Simulation summary

- SrCa5O6 [C2/m, monoclinic], substitutional N on the O site (NO), Wyckoff site 4i, x = 0.26, y = 0, z = 0.74: r²SCAN with HSE06 band edges (remark: further charges may be stable) emission width at 300 K (electron capture at charge 0) 0.60 eV
- ZnInGaO4 [R3m], As on O's site, site 3a at 0 0 0.36: DD-RSH-CAM (remark: further charges may be stable) emission width at 300 K (hole capture at charge -1) 0.54 eV
- KAuSe [Cmcm, orthorhombic], substitutional As on the Se site (AsSe): r²SCAN+rVV10 with HSE06 band edges emission width at 300 K (hole capture at charge -1) 0.28 eV
- HoTaO4 [C2/c], Co on Ta's site: r²SCAN with HSE06 band edges emission width at 300 K (electron capture at charge -1) 0.62 eV